Task: estimate the r²SCAN+U+rVV10 result for CsSrMn2Br8 (P-3).
Answer: unit-cell volume 413.6 Å³ and number of formula units Z 1

Task: estimate the OFR2 result for WMn2Ga (Fm-3m).
Answer: volume of the conventional unit cell (Z = 4) 199.0 Å³ and volume per atom 12.44 Å³